Simulation summary

Formula & Symmetry & Case & Functional & Computed band gap [eV] & observed \\
\hline
As$_{2}$SeTe$_{2}$ & - & 2D sheet & BLYP & 0.9 & - \\
Cd$_{2}$ZnSeTe$_{2}$ & P3m1, No. 156 & - & WC & 0.3 & - \\
Rb2SiCl6 & Fm-3m & - & HSE06 & 4.4 & - \\
B-β CsSnI$_{3}$ & - & - & HSE06 & 0.8 & - \\
PbGeO3 & P-31c & - & r²SCAN+rVV10 & 3.1 & PbGeO3 (phase not stated): optical gap = 3.94 eV (powder, nanostructure, flower-like microstructures of nanorods 100-300 nm wide, optical absorption edge) \\
AlInP$_{2}$ & P$\bar{4}$m2, No. 115 & - & HSE06 & 2.3 & Al0.5In0.5P (alloy, F-43m): smallest direct gap = 2.61 eV (film, 6e+17 carriers per cm³, p-type cladding layer in laser structure, photoreflectance) \\
Zn5Te4S & I-4m2 & - & DD-r²SCANH with spin-orbit coupling & 2.1 & - \\
UWO$_{6}$ & R$\bar{3}$, No. 148 & - & HSE06+D3 & 3.2 & - \\